Computed values

(100) trirutile nickel tantalate surface, terminated by 3 O over NiTa$_{2}$ / r²SCAN+U / filled surface-state level above E$_{v}$: 0.46 eV / mean tensile surface stress (τ$_{11}$ + τ$_{22}$)/2: 0.0 N/m
yttrium manganate (P2$_{1}$/c, no. 14) / r²SCAN+U shifted to the HSE06 gap / energy at which direct absorption first reaches 1 per micrometre: 3.20 eV / calculated offset of the absorption onset above the band gap: 0.06 eV / energy at which direct absorption first reaches 10 per micrometre: 3.41 eV / α$_{dir}$(589 nm): 0.00 per μm / photovoltaic efficiency limit of a 0.5 μm film from direct optical transitions: 2.7 %
Al$_{3}$TiSc$_{2}$ (P6$_{3}$/mmc, no. 194) / r²SCAN / ω$_{p}$: 2.30 eV / rms band velocity at the Fermi level: 2.24 ×10⁵ m/s / ρ$_{0}$ × λ: 22.6 ×10⁻¹⁶ Ω m² / plasma frequency along the direction where it is lowest: 1.98 eV / maximum plasma frequency: 2.83 eV / ρ × λ (best axis): 15.1 ×10⁻¹⁶ Ω m²
manganese metatitanate-I / r²SCAN+U / electron effective mass in the lightest direction: 3.58 m_0 / heaviest principal electron mass: 9.68 m_0 / energy separation to the next conduction band at the CBM: 0.28 eV / minimum energy separation to the next conduction band for states near the CBM: 0.03 eV / splitting between the spin-up and spin-down conduction band minima: 0.00 eV / effective hole mass m$_{h}$* along the direction of smallest mass: 3.92 m_0
Cr$_{4}$OF$_{11}$ (P$\bar{1}$, no. 2) / HSE06 / calculated bandgap: 2.7 eV
1T-zirconium disulphide / r²SCAN+rVV10 / Zr root mean square displacement (1D RMSD) at 0 K: 0.042 Å / S root mean square displacement (1D RMSD) at 0 K: 0.051 Å
Mg2VSbO6 (R3) / r²SCAN / elastic constant C$_{15}$: 13.5 GPa
BiY$_{3}$O$_{7}$ (P$\bar{1}$, no. 2), absolute temperature 600 K / r²SCAN / intragranular κ$_{lat}$ along the a axis (grain size 100 nm): 1.6 W/m-K / κ$_{L}$ ∥ b (within one 100 nm grain): 1.7 W/m-K / single-grain lattice thermal conductivity κ$_{l}$ (c axis, 100 nm grain): 1.8 W/m-K
amorphous Zr2Al2O7, Sc on Al's site, mean over sites, Fermi level at the valence band's top, against hcp Sc and fcc Al / r²SCAN (remark: the same calculation in HSE06 failed its lab check; a learned potential made the glass) / formation energy of the defect with charge +1: -0.90 eV / formation energy of the defect with charge 0: -0.78 eV / formation energy of the defect with charge -1: 3.06 eV
double perovskite PtZnLa$_{2}$O$_{6}$ / r²SCAN / valence band edge slope dE_v/dT at 300 K with fixed lattice parameters: 0.21 meV/K / ZPR_v at fixed lattice constants: 157 meV / VB edge energy shift ΔE$_{v}$ at 300 K excluding lattice expansion: 188 meV
Hf(H2PO4)(PO4)·2H2O (P21) / r²SCAN+rVV10 / CBM effective mass: 3.90 m_0
Ac$_{2}$SeS$_{2}$ (P$\bar{3}$m1, no. 164) / r²SCAN+rVV10 shifted to the HSE06 gap / n(0): 2.38 / ε$_{∞}$: 5.69 / n(589 nm): 2.51 / birefringence in the long-wavelength limit: 0.027 / Δn at 589 nm: 0.027 / Abbe value: 15
Y4N2SeS2 (C2/m), at 600 K / r²SCAN / lattice thermal conductivity κ$_{L}$ in the a direction: 2.7 W/m-K / phonon thermal conductivity along b: 5.0 W/m-K / κ$_{lat}$ (c axis): 3.0 W/m-K
Pt$_{2}$RhRuLa$_{6}$ (R3, no. 146) / r²SCAN / density of states at the Fermi energy: 0.69 per eV per atom
ScBC (P63/mmc) / r²SCAN / electron-phonon resistivity at 300 K: 7 uOhm cm
Mg3ZnO4 (Cm), N on O's site, site 2a at 0.3 0 0.3, in the growth that favours it most / r²SCAN with HSE06 band edges / energy of defect formation with the Fermi level at the gap centre: 2.92 eV
Ag2Al2Te3Se (C2) / r²SCAN + spin-orbit coupling / electrical conductivity per relaxation time σ/τ of the undoped material in its most conductive direction at 900 K: 0.00030 ×10¹⁸ per Ω m s / undoped electrical conductivity normalised by relaxation time τ (second principal axis, 900 K): 0.00029 ×10¹⁸ per Ω m s / lowest principal conductivity over scattering time at 900 K without doping: 0.00028 ×10¹⁸ per Ω m s
YZrRu2 (P4/mmm) / r²SCAN / distance between the nearest yttrium and ruthenium atoms: 2.88 Å / distance between the nearest zirconium and ruthenium atoms: 2.88 Å
SnTlSbO$_{6}$ (P4$_{2}$nm, no. 102) / r²SCAN / distance between the nearest antimony and oxygen atoms: 1.99 Å / distance between the nearest tin and oxygen atoms: 2.07 Å / distance between the nearest thallium and oxygen atoms: 2.19 Å
SnGeTe$_{2}$ (R3m, no. 160), tellurium self-interstitial (Te$_{i}$), in the growth environment that most promotes this defect / r²SCAN+rVV10 with HSE06 band edges (remark: further charges may be stable) / energy of defect formation with the Fermi level at the gap centre: 1.19 eV
hafnium zirconate (Pc, no. 7), aluminum–titanium complex (AlHf–TiHf), ordered alloy structure / HSE06 (remark: Al_Hf–Ti_Hf(+1) can rearrange into a lower defect; Al_Hf–Ti_Hf can rearrange into a lower defect; the host may rearrange around Al_Hf–Ti_Hf(+1); the host may rearrange around Al_Hf(+1); the host may rearrange around Ti_Hf(+2)) / association energy (energy cost of separating the pair) for Fermi level at the host's own trapped hole's level: 0.07 eV
IrRh$_{2}$Nb (P4/mmm, no. 123) / r²SCAN / density of states at the Fermi level with spin-orbit coupling: 0.42 per eV per atom / cohesive energy per atom with spin-orbit coupling (SOC): 6.43 eV atom⁻¹
C$_{4}$HF$_{3}$N$_{2}$O (P2$_{1}$/c, no. 14) / r²SCAN+rVV10 shifted to the HSE06 gap / refractive index at 589 nm in a direction 38° from the a axis: 1.59 / refractive index for 589 nm light polarised parallel to the b-axis: 1.76 / RI at 589 nm (48° from the c axis): 1.91
(110) InCu$_{2}$Tb$_{2}$ surface (P4/mbm, no. 127), terminated by a half layer of In over Tb / r²SCAN / E$_{vac}$ − E$_{F}$: 3.9 eV